DFT results

- TiVO4 (space group Pm): r²SCAN+U slope of Eg versus pressure -26.1 meV/GPa, theoretical dE_g/d ln V 4.37 eV, theoretical volume deformation potential of the minimum direct band gap 2.61 eV, d ln μ/d ln V of the magnetic moment μ 0.46, bulk modulus B 167 GPa
- SbS2 (space group P21): r²SCAN+rVV10 slope of Eg versus pressure -108 meV/GPa, theoretical dE_g/d ln V 2.10 eV, theoretical volume deformation potential of the minimum direct band gap 2.33 eV, bulk modulus B 19.4 GPa
- SrCa2(PO4)2 (space group R-3m): r²SCAN slope of Eg versus pressure 33.8 meV/GPa, theoretical dE_g/d ln V -3.57 eV, theoretical volume deformation potential of the minimum direct band gap -3.57 eV, bulk modulus B 106 GPa
- Ba2TiTe4 (space group P21/m): r²SCAN+rVV10 slope of Eg versus pressure -80.6 meV/GPa, theoretical dE_g/d ln V 1.96 eV, theoretical volume deformation potential of the minimum direct band gap 1.92 eV, bulk modulus B 24.4 GPa
- Cs2Ca2Be3F12 (space group P213): r²SCAN slope of Eg versus pressure 150 meV/GPa, theoretical dE_g/d ln V -4.45 eV, theoretical volume deformation potential of the minimum direct band gap -4.47 eV, bulk modulus B 29.6 GPa
- BaHo2CuO5 (space group Pnma): r²SCAN (remark: 4f levels left out; 4f moments left out) slope of Eg versus pressure 1.1 meV/GPa, theoretical dE_g/d ln V -0.15 eV, theoretical volume deformation potential of the minimum direct band gap -0.10 eV, d ln μ/d ln V of the magnetic moment μ 0.05, bulk modulus B 137 GPa
- LiNiO2 (space group C2/m): r²SCAN+U slope of Eg versus pressure -2.2 meV/GPa, theoretical dE_g/d ln V 0.29 eV, theoretical volume deformation potential of the minimum direct band gap -0.62 eV, d ln μ/d ln V of the magnetic moment μ 0.62, bulk modulus B 132 GPa
- Ba2YCu5S6 (space group C2/m): r²SCAN slope of Eg versus pressure -22.3 meV/GPa, theoretical dE_g/d ln V 1.34 eV, theoretical volume deformation potential of the minimum direct band gap 0.83 eV, bulk modulus B 60.0 GPa
- AlCrS3 (space group Pnma): r²SCAN slope of Eg versus pressure -5.8 meV/GPa, theoretical dE_g/d ln V 0.25 eV, theoretical volume deformation potential of the minimum direct band gap 0.33 eV, d ln μ/d ln V of the magnetic moment μ 0.25, bulk modulus B 43.4 GPa
- barium cadmium pyrophosphate (space group P-1): r²SCAN slope of Eg versus pressure 71.9 meV/GPa, theoretical dE_g/d ln V -5.15 eV, theoretical volume deformation potential of the minimum direct band gap -6.05 eV, bulk modulus B 71.7 GPa
- P2Te3O11 (space group P21/c): r²SCAN slope of Eg versus pressure -10.0 meV/GPa, theoretical dE_g/d ln V 0.37 eV, theoretical volume deformation potential of the minimum direct band gap 0.37 eV, bulk modulus B 37.2 GPa
- RbAs2S4 (space group P-1): r²SCAN+rVV10 slope of Eg versus pressure -274 meV/GPa, theoretical dE_g/d ln V 3.76 eV, theoretical volume deformation potential of the minimum direct band gap 1.63 eV, bulk modulus B 13.7 GPa
- PdAlF6 (space group P-1): r²SCAN slope of Eg versus pressure -15.0 meV/GPa, theoretical dE_g/d ln V 0.67 eV, theoretical volume deformation potential of the minimum direct band gap 0.72 eV, d ln μ/d ln V of the magnetic moment μ -0.02, bulk modulus B 44.7 GPa
- CrSbTe3 (space group Pnma): r²SCAN+rVV10 slope of Eg versus pressure -52.9 meV/GPa, theoretical dE_g/d ln V 1.72 eV, theoretical volume deformation potential of the minimum direct band gap 0.78 eV, d ln μ/d ln V of the magnetic moment μ 0.38, bulk modulus B 32.5 GPa
- CaYBiSe4 (space group P2/m): r²SCAN+rVV10 slope of Eg versus pressure -68.2 meV/GPa, theoretical dE_g/d ln V 3.03 eV, theoretical volume deformation potential of the minimum direct band gap 2.26 eV, bulk modulus B 44.4 GPa
- MnSnMoO6 (space group P42nm): r²SCAN+U slope of Eg versus pressure 18.5 meV/GPa, theoretical dE_g/d ln V -3.93 eV, theoretical volume deformation potential of the minimum direct band gap -4.33 eV, d ln μ/d ln V of the magnetic moment μ 0.31, bulk modulus B 212 GPa
- strontium yttrium tantalate (space group P21/c): r²SCAN slope of Eg versus pressure 15.2 meV/GPa, theoretical dE_g/d ln V -2.28 eV, theoretical volume deformation potential of the minimum direct band gap -2.77 eV, bulk modulus B 150 GPa
- NaSn2(AsO4)3 (space group R-3c): r²SCAN slope of Eg versus pressure 84.0 meV/GPa, theoretical dE_g/d ln V -8.05 eV, theoretical volume deformation potential of the minimum direct band gap -8.05 eV, bulk modulus B 95.8 GPa
- C10H8Cl2Cu2N2 (space group P21/c): r²SCAN+rVV10 slope of Eg versus pressure 41.8 meV/GPa, theoretical dE_g/d ln V -0.78 eV, theoretical volume deformation potential of the minimum direct band gap -0.51 eV, bulk modulus B 18.7 GPa
- Cu2ScO4 (space group I41/a): r²SCAN slope of Eg versus pressure -4.8 meV/GPa, theoretical dE_g/d ln V 0.89 eV, theoretical volume deformation potential of the minimum direct band gap 0.79 eV, d ln μ/d ln V of the magnetic moment μ 0.16, bulk modulus B 186 GPa
- Zn2(HPO3)2·5H2O (space group P-1): r²SCAN slope of Eg versus pressure 61.3 meV/GPa, theoretical dE_g/d ln V -1.52 eV, theoretical volume deformation potential of the minimum direct band gap -1.55 eV, bulk modulus B 24.8 GPa
- Pt2Sc2O7 (space group Fd-3m): r²SCAN slope of Eg versus pressure 15.6 meV/GPa, theoretical dE_g/d ln V -3.53 eV, theoretical volume deformation potential of the minimum direct band gap -4.28 eV, bulk modulus B 226 GPa
- Ba3MgGeN4 (space group Pnna): r²SCAN slope of Eg versus pressure 54.7 meV/GPa, theoretical dE_g/d ln V -3.84 eV, theoretical volume deformation potential of the minimum direct band gap -3.38 eV, bulk modulus B 70.2 GPa
- C5H7N5O6 (space group P-1): r²SCAN+rVV10 slope of Eg versus pressure -92.0 meV/GPa, theoretical dE_g/d ln V 2.00 eV, theoretical volume deformation potential of the minimum direct band gap 2.00 eV, bulk modulus B 21.7 GPa